MgNiF5 (space group P21/c)
functional: r²SCAN+U
average frequency weighted by the Mg partial VDOS: 306 cm-1
average frequency weighted by the Ni partial VDOS: 330 cm-1
average frequency weighted by the F partial VDOS: 318 cm-1

TiRbBr3 (space group No. 2)
functional: r²SCAN+U+rVV10
average frequency weighted by the Rb partial VDOS: 51 cm-1
average frequency weighted by the Ti partial VDOS: 194 cm-1
average frequency weighted by the Br partial VDOS: 99 cm-1